BaSrTi2O6(100) [perovskite (110)] covered by CaP(10-10) / r2SCAN+rVV10 / W_sep: 1.30 J m-2 / minimum interfacial distance: 1.67 angstrom / interface dipole: -1.39 eV
glassy Ge24As10Sb8Te58 / r2SCAN+rVV10 (remark: a learned potential made the glass) / ρ: 5.47 g/cm^3
Ca2MgCu3Ga4 (space group P-4m2) / DFT (r2SCAN) / 3d-projected local density of states at the Fermi level per eV per calcium atom: 0.40 / 3d-projected local density of states at the Fermi level per eV per copper atom: 0.11 / 4s-projected local density of states at the Fermi level per eV per gallium atom: 0.049 / 4p-projected local density of states at the Fermi level per eV per gallium atom: 0.61
MnP-type RhSi / DFT (r2SCAN) / √⟨u²⟩ per Cartesian component for Rh at 0 K: 0.033 angstrom / √⟨u²⟩ per Cartesian component for Si at 0 K: 0.045 angstrom
Sn6GeSi5 (space group Pm, #6), Sb_Si defect (site 3 of 5), site fraction 1/10 / DFT (PBEsol) / substitution energy E_sub: 0.3 eV
triclinic HfZrO4(110) [baddeleyite (110)] covered by Re(10-10) / r2SCAN+rVV10 / minimum interfacial distance: 1.96 angstrom / interface dipole: 1.40 eV
Mn7Si (space group Fm-3m, #225) / PET-OMat-S (machine-learned potential) / lowest optical-branch frequency at the BZ center (negative for an imaginary mode): 130.4 cm-1
AgGeTe4 (space group P2_1/m, #11) / r2SCAN+rVV10 / ⟨V_Bader⟩(Ag): 20.8 Å^3 / ⟨V_Bader⟩(Ge): 23.1 Å^3 / ⟨V_Bader⟩(Te): 33.7 Å^3